Simulation summary

Formula	Space group	Theory	Remark	Result
rhombohedral NiB4	R-3m, no. 166	SG4	-	unit cell volume (hexagonal axes, Z = 3) 107.5 Å³; volume per atom 7.167 Å³
orthorhombic NbPd6Ag5	Cmmm, no. 65	DFT (r2SCAN)	-	volume of the unit cell (Z = 2) 384.0 Å³
hexagonal NbTi2C2Si	P-6m2, no. 187	DFT (r2SCAN)	-	unit cell volume (12 atoms) 147.9 Å³
orthorhombic Ru3Co2RhAl6	Cmmm, no. 65	DFT-PBEsol	doubtful: it relaxed to a cell whose proportions differ from the given one's by over 8%	cell volume 302.4 Å³; number of atoms in the cell 24; volume per atom 12.60 Å³
tetragonal MgSi4	I4/m, no. 87	DFT (LDA)	-	volume of the conventional unit cell 154.1 Å³; number of atoms in the cell 10
tetragonal Y3Co4B4C3	I4/mmm, no. 139	DFT (r2SCAN)	-	unit cell volume 322.0 Å³; number of atoms in the cell 28
orthorhombic Zr5Ta3Rh	Imm2, no. 44	hybrid DFT (HSE06)	-	volume of the conventional unit cell 358.6 Å³; number of formula units Z 2
theta-alumina	-	DFT (r2SCAN)	-	conventional cell volume 187.2 Å³; number of atoms in the cell 20